Simulation summary

PBEsol on HSE06 bands with spin–orbit coupling predicts that holes in ordered AlSb0.5As0.5 [P-4m2] has a μ_drift (∥ a, 300 K) of 740 cm2/V·s and a μ_drift (∥ c, 300 K) of 410 cm2/V·s.